Computed values

formula & space group & functional & result \\
\hline
La₂Y₇HgN₉ & P4/mmm, no. 123 & r²SCAN & volume of the unit cell 313.9 Å³; number of atoms in the cell 19 \\
γ-MnO(OH) & P21/c & r2SCAN+U & volume of the unit cell 136.5 Å³; number of formula units Z 4 \\
Ta₂ReB₂ & P4/mbm, no. 127 & PBE & volume of the unit cell (Z = 2) 120.5 Å³ \\
K3FeAs2 & Ibam & r²SCAN & volume of the unit cell (Z = 4) 727.9 Å³; volume per atom 30.33 Å³ \\
Ti₄MnBi₂ & I4/mcm, no. 140 & PBEsol & volume of the unit cell 533.1 Å³; number of formula units Z 4 \\
BaSr₂Co₃O₆ & C2, no. 5 & MACE-MPA-0 (machine-learned potential) & volume of the unit cell (24 atoms) 386.8 Å³ \\
TaMoGeSi₃ & P4mm, no. 99 & PET-OMat-S (machine-learned potential) & volume of the unit cell 87.50 Å³; number of atoms in the cell 6 \\
CsRbTeO₃ & P6₃, no. 173 & PBE & volume of the unit cell 311.9 Å³; number of atoms in the cell 12; volume per atom 25.99 Å³ \\